compound & functional & remark & result \\
\hline
a-Al$_{0.58}$Hf$_{0.27}$Si$_{0.15}$O$_{0.68}$N$_{0.68}$ & r2SCAN+rVV10 & a learned potential made the glass; this method failed its lab check; its conductivities tend to be low & κ$_{AF}$(600 K) 1.10 W m-1 K-1 \\
amorphous Hf-Al-Zr-O (cation ratio Hf:Al:Zr = 57:36:7) & r2SCAN+rVV10 & a learned potential made the glass; this method failed its lab check; its conductivities tend to be low & κ$_{AF}$(600 K) 1.06 W m-1 K-1 \\
amorphous Ge25In13Se62 & r2SCAN+rVV10 & a learned potential made the glass; this method failed its lab check; its conductivities tend to be low & κ$_{AF}$(600 K) 0.178 W m-1 K-1 \\
amorphous As16Te58Se26 & r2SCAN+rVV10 & a learned potential made the glass; this method failed its lab check; its conductivities tend to be low & κ$_{AF}$(100 K) 0.129 W m-1 K-1; κ$_{AF}$(150 K) 0.134 W m-1 K-1; κ$_{AF}$(200 K) 0.135 W m-1 K-1; κ$_{AF}$(250 K) 0.136 W m-1 K-1; κ$_{AF}$(400 K) 0.137 W m-1 K-1; κ$_{AF}$(500 K) 0.137 W m-1 K-1 \\
amorphous arsenic-antimony-selenium (11 at.% As, 50 at.% Sb and 39 at.% Se) & r2SCAN+rVV10 & a learned potential made the glass; this method failed its lab check; its conductivities tend to be low & κ$_{AF}$(600 K) 0.173 W m-1 K-1 \\
amorphous Si$_{38.4}$O$_{31.4}$N$_{30.2}$ & r2SCAN+rVV10 & a learned potential made the glass; this method failed its lab check; its conductivities tend to be low & κ$_{AF}$(100 K) 0.456 W m-1 K-1; κ$_{AF}$(150 K) 0.705 W m-1 K-1; κ$_{AF}$(200 K) 0.892 W m-1 K-1; κ$_{AF}$(250 K) 1.03 W m-1 K-1; κ$_{AF}$(400 K) 1.29 W m-1 K-1; κ$_{AF}$(500 K) 1.38 W m-1 K-1 \\
amorphous silver-arsenic-sulfur (17 at.% Ag, 33 at.% As and 50 at.% S) & r2SCAN+rVV10 & a learned potential made the glass; this method failed its lab check; its conductivities tend to be low & κ$_{AF}$(600 K) 0.214 W m-1 K-1 \\
amorphous Si40Al31Hf29 oxynitride with 26% N & r2SCAN+rVV10 & a learned potential made the glass; this method failed its lab check; its conductivities tend to be low & κ$_{AF}$(100 K) 0.339 W m-1 K-1; κ$_{AF}$(150 K) 0.496 W m-1 K-1; κ$_{AF}$(200 K) 0.617 W m-1 K-1; κ$_{AF}$(250 K) 0.708 W m-1 K-1; κ$_{AF}$(400 K) 0.869 W m-1 K-1; κ$_{AF}$(500 K) 0.925 W m-1 K-1 \\
amorphous germanium-arsenic-antimony-tellurium (33 at.% Ge, 30 at.% As, 6 at.% Sb and 31 at.% Te) & r2SCAN+rVV10 & a learned potential made the glass; this method failed its lab check; its conductivities tend to be low & κ$_{AF}$(600 K) 0.176 W m-1 K-1 \\
amorphous Ti-Ta-Si-Ba-O (cation ratio Ti:Ta:Si:Ba = 42:40:11:7) & r2SCAN+rVV10 & a learned potential made the glass; this method failed its lab check; its conductivities tend to be low & κ$_{AF}$(100 K) 0.362 W m-1 K-1; κ$_{AF}$(150 K) 0.506 W m-1 K-1; κ$_{AF}$(200 K) 0.613 W m-1 K-1; κ$_{AF}$(250 K) 0.692 W m-1 K-1; κ$_{AF}$(400 K) 0.827 W m-1 K-1; κ$_{AF}$(500 K) 0.872 W m-1 K-1 \\
amorphous boron-nitrogen (78 at.% B and 22 at.% N, mass density 2.094 g cm⁻³) & r2SCAN+rVV10 & a learned potential made the glass; the alloy has partly unmixed; this method failed its lab check; its conductivities tend to be low & κ$_{AF}$(600 K) 1.91 W m-1 K-1 \\
amorphous gallium-antimony-tellurium-selenium (17 at.% Ga, 37 at.% Sb, 40 at.% Te and 6 at.% Se) & r2SCAN+rVV10 & a learned potential made the glass; this method failed its lab check; its conductivities tend to be low & κ$_{AF}$(600 K) 0.144 W m-1 K-1 \\
amorphous Pb-Bi-Te-O (cation ratio Pb:Bi:Te = 50:30:20) & r2SCAN+rVV10 & a learned potential made the glass; this method failed its lab check; its conductivities tend to be low & κ$_{AF}$(100 K) 0.207 W m-1 K-1; κ$_{AF}$(150 K) 0.261 W m-1 K-1; κ$_{AF}$(200 K) 0.299 W m-1 K-1; κ$_{AF}$(250 K) 0.324 W m-1 K-1; κ$_{AF}$(400 K) 0.361 W m-1 K-1; κ$_{AF}$(500 K) 0.372 W m-1 K-1 \\
amorphous Sn65Ga35 oxide & r2SCAN+rVV10 & a learned potential made the glass; this method failed its lab check; its conductivities tend to be low & κ$_{AF}$(100 K) 0.442 W m-1 K-1; κ$_{AF}$(150 K) 0.598 W m-1 K-1; κ$_{AF}$(200 K) 0.706 W m-1 K-1; κ$_{AF}$(250 K) 0.782 W m-1 K-1; κ$_{AF}$(400 K) 0.903 W m-1 K-1; κ$_{AF}$(500 K) 0.940 W m-1 K-1 \\
amorphous Si-La-Ti-O (cation ratio Si:La:Ti = 56:36:8) & r2SCAN+rVV10 & a learned potential made the glass; this method failed its lab check; its conductivities tend to be low & κ$_{AF}$(100 K) 0.361 W m-1 K-1; κ$_{AF}$(150 K) 0.473 W m-1 K-1; κ$_{AF}$(200 K) 0.549 W m-1 K-1; κ$_{AF}$(250 K) 0.603 W m-1 K-1; κ$_{AF}$(400 K) 0.698 W m-1 K-1; κ$_{AF}$(500 K) 0.732 W m-1 K-1 \\
amorphous Hf-Zr-La-Y-O (cation ratio Hf:Zr:La:Y = 56:20:19:5) & r2SCAN+rVV10 & a learned potential made the glass; this method failed its lab check; its conductivities tend to be low & κ$_{AF}$(600 K) 0.972 W m-1 K-1 \\
amorphous Al$_{36}$Si$_{4.9}$O$_{49.6}$N$_{9.5}$ & r2SCAN+rVV10 & a learned potential made the glass; this method failed its lab check; its conductivities tend to be low & κ$_{AF}$(600 K) 1.76 W m-1 K-1 \\
amorphous Si-doped Y$_2$O$_3$ (17 cation % Si) & r2SCAN+rVV10 & a learned potential made the glass; this method failed its lab check; its conductivities tend to be low & κ$_{AF}$(100 K) 0.470 W m-1 K-1; κ$_{AF}$(150 K) 0.632 W m-1 K-1; κ$_{AF}$(200 K) 0.738 W m-1 K-1; κ$_{AF}$(250 K) 0.808 W m-1 K-1; κ$_{AF}$(400 K) 0.913 W m-1 K-1; κ$_{AF}$(500 K) 0.943 W m-1 K-1 \\
amorphous Si-Al-Sr-B-O (cation ratio Si:Al:Sr:B = 58:24:11:7) & r2SCAN+rVV10 & a learned potential made the glass; this method failed its lab check; its conductivities tend to be low & κ$_{AF}$(600 K) 0.987 W m-1 K-1 \\
amorphous Si52La35Al13 oxynitride with 37% N & r2SCAN+rVV10 & a learned potential made the glass; this method failed its lab check; its conductivities tend to be low & κ$_{AF}$(100 K) 0.346 W m-1 K-1; κ$_{AF}$(150 K) 0.483 W m-1 K-1; κ$_{AF}$(200 K) 0.583 W m-1 K-1; κ$_{AF}$(250 K) 0.657 W m-1 K-1; κ$_{AF}$(400 K) 0.783 W m-1 K-1; κ$_{AF}$(500 K) 0.826 W m-1 K-1 \\
amorphous germanium-tellurium (23 at.% Ge and 77 at.% Te) & r2SCAN+rVV10 & a learned potential made the glass; this method failed its lab check; its conductivities tend to be low & κ$_{AF}$(600 K) 0.125 W m-1 K-1 \\
amorphous In-Mg-O (cation ratio In:Mg = 70:30) & r2SCAN+rVV10 & a learned potential made the glass; this method failed its lab check; its conductivities tend to be low & κ$_{AF}$(100 K) 0.433 W m-1 K-1; κ$_{AF}$(150 K) 0.587 W m-1 K-1; κ$_{AF}$(200 K) 0.697 W m-1 K-1; κ$_{AF}$(250 K) 0.773 W m-1 K-1; κ$_{AF}$(400 K) 0.886 W m-1 K-1; κ$_{AF}$(500 K) 0.919 W m-1 K-1 \\
amorphous Bi-Al-Ta-O (cation ratio Bi:Al:Ta = 61:32:7) & r2SCAN+rVV10 & a learned potential made the glass; this method failed its lab check; its conductivities tend to be low & κ$_{AF}$(100 K) 0.290 W m-1 K-1; κ$_{AF}$(150 K) 0.390 W m-1 K-1; κ$_{AF}$(200 K) 0.463 W m-1 K-1; κ$_{AF}$(250 K) 0.514 W m-1 K-1; κ$_{AF}$(400 K) 0.596 W m-1 K-1; κ$_{AF}$(500 K) 0.621 W m-1 K-1 \\
amorphous Hf93La7 oxynitride with 35% N & r2SCAN+rVV10 & a learned potential made the glass; this method failed its lab check; its conductivities tend to be low & κ$_{AF}$(600 K) 0.956 W m-1 K-1 \\
a-Hf$_{0.8}$Al$_{0.2}$O$_{0.76}$N$_{0.76}$ & r2SCAN+rVV10 & a learned potential made the glass; this method failed its lab check; its conductivities tend to be low & κ$_{AF}$(100 K) 0.380 W m-1 K-1; κ$_{AF}$(150 K) 0.519 W m-1 K-1; κ$_{AF}$(200 K) 0.633 W m-1 K-1; κ$_{AF}$(250 K) 0.719 W m-1 K-1; κ$_{AF}$(400 K) 0.867 W m-1 K-1; κ$_{AF}$(500 K) 0.915 W m-1 K-1 \\
amorphous In-Ga-Sn-Hf-O (cation ratio In:Ga:Sn:Hf = 53:28:12:7) & r2SCAN+rVV10 & a learned potential made the glass; this method failed its lab check; its conductivities tend to be low & κ$_{AF}$(100 K) 0.435 W m-1 K-1; κ$_{AF}$(150 K) 0.577 W m-1 K-1; κ$_{AF}$(200 K) 0.675 W m-1 K-1; κ$_{AF}$(250 K) 0.744 W m-1 K-1; κ$_{AF}$(400 K) 0.849 W m-1 K-1; κ$_{AF}$(500 K) 0.881 W m-1 K-1 \\
amorphous Hf89Al11 oxynitride with 43% N & r2SCAN+rVV10 & a learned potential made the glass; this method failed its lab check; its conductivities tend to be low & κ$_{AF}$(600 K) 0.942 W m-1 K-1 \\
amorphous In50Ga30Ge20 oxide & r2SCAN+rVV10 & a learned potential made the glass; this method failed its lab check; its conductivities tend to be low & κ$_{AF}$(100 K) 0.431 W m-1 K-1; κ$_{AF}$(150 K) 0.563 W m-1 K-1; κ$_{AF}$(200 K) 0.652 W m-1 K-1; κ$_{AF}$(250 K) 0.713 W m-1 K-1; κ$_{AF}$(400 K) 0.808 W m-1 K-1; κ$_{AF}$(500 K) 0.837 W m-1 K-1 \\
amorphous Si-P-Al-O (cation ratio Si:P:Al = 60:30:10) & r2SCAN+rVV10 & a learned potential made the glass; this method failed its lab check; its conductivities tend to be low & κ$_{AF}$(600 K) 1.03 W m-1 K-1 \\
amorphous InTe$_4$ & r2SCAN+rVV10 & a learned potential made the glass; this method failed its lab check; its conductivities tend to be low & κ$_{AF}$(100 K) 0.122 W m-1 K-1; κ$_{AF}$(150 K) 0.126 W m-1 K-1; κ$_{AF}$(200 K) 0.128 W m-1 K-1; κ$_{AF}$(250 K) 0.129 W m-1 K-1; κ$_{AF}$(400 K) 0.130 W m-1 K-1; κ$_{AF}$(500 K) 0.130 W m-1 K-1 \\
amorphous Zr85La15 oxynitride with 20% N & r2SCAN+rVV10 & a learned potential made the glass; this method failed its lab check; its conductivities tend to be low & κ$_{AF}$(100 K) 0.456 W m-1 K-1; κ$_{AF}$(150 K) 0.640 W m-1 K-1; κ$_{AF}$(200 K) 0.769 W m-1 K-1; κ$_{AF}$(250 K) 0.857 W m-1 K-1; κ$_{AF}$(400 K) 0.993 W m-1 K-1; κ$_{AF}$(500 K) 1.03 W m-1 K-1 \\
amorphous Ta-Ti-O (cation ratio Ta:Ti = 70:30) & r2SCAN+rVV10 & a learned potential made the glass; this method failed its lab check; its conductivities tend to be low & κ$_{AF}$(100 K) 0.368 W m-1 K-1; κ$_{AF}$(150 K) 0.507 W m-1 K-1; κ$_{AF}$(200 K) 0.609 W m-1 K-1; κ$_{AF}$(250 K) 0.685 W m-1 K-1; κ$_{AF}$(400 K) 0.814 W m-1 K-1; κ$_{AF}$(500 K) 0.858 W m-1 K-1 \\